First-principles data

According to r2SCAN+rVV10, Hg3UF6 in P-31m has a transport spin polarisation of 0.0 %.
According to r2SCAN+U+rVV10, triclinic cesium vanadium chloride Cs5V2Cl12 in No. 2 has a transport spin polarisation of 100 %.
According to r2SCAN+rVV10, hexagonal vanadium molybdenum sulfide VMoS4 in No. 187 has a transport spin polarisation of 4 %.
At the r2SCAN level, orthorhombic LiY2Ti2O5S2 in No. 71 shows a transport spin polarisation of 61 %.
According to r2SCAN+U, monoclinic cerium thorium oxide Ce3Th2O9 in No. 8 has a transport spin polarisation of 100 %.
At the r2SCAN level, monoclinic Am2O2(SO4) in No. 15 shows a transport spin polarisation of 100 %.
At the r2SCAN+U+rVV10 level, K3Mn2I8 in R-3m shows a transport spin polarisation of 100 %.
According to r2SCAN, monoclinic CaVOSe2 in No. 12 has a transport spin polarisation of 29 %.